Calculated properties

hexagonal-diamond germanium (P6_3/mmc) by GFN1-xTB (tight binding) => cell volume V 97.41 Å³, number of atoms in the cell 4
Ca2LuVO6 (P2_1/c) by r2SCAN => cell volume V 239.4 Å³, number of formula units Z 2